First-principles data

Q: What does HSE06 give for sodium strontium osmium oxide (Na<sub>2</sub>SrOsO<sub>6</sub>) in Fm-3m?
A: The cell volume V (Z = 4) is 612.0 Å³.

Q: What does r2SCAN+rVV10 give for CsNaIn2Te4 in I422?
A: The cell volume V (16 atoms) is 567.0 Å³ and the volume per atom is 35.44 Å³.

Q: What does r2SCAN+rVV10 give for the Ta-Mn compound Ta<sub>5</sub>Mn in P4/mmm?
A: The cell volume V (Z = 1) is 99.72 Å³.

Task: estimate the r²SCAN result for the Li-Ru-Ga compound LiRuGa<sub>2</sub> in Fm-3m.
Answer: cell volume V 216.2 Å³, number of formula units Z 4 and volume per atom 13.51 Å³

Q: What does r²SCAN give for tantalum arsenide (TaAs) in I4<sub>1</sub>md?
A: The cell volume V is 138.7 Å³, the number of atoms in the cell is 8 and the volume per atom is 17.34 Å³.

Task: estimate the PBEsol result for zinc telluride (ZnTe).
Answer: cell volume V 223.4 Å³ and number of formula units Z 4

Q: What does r²SCAN give for the W-Re-Al compound W<sub>2</sub>Re<sub>2</sub>Al<sub>11</sub> in P-1?
A: The cell volume V (Z = 1) is 230.2 Å³.

Task: estimate the r²SCAN result for rubidium cobalt manganese oxide (Rb<sub>2</sub>CoMnO<sub>4</sub>) in I-4.
Answer: cell volume V (16 atoms) 255.5 Å³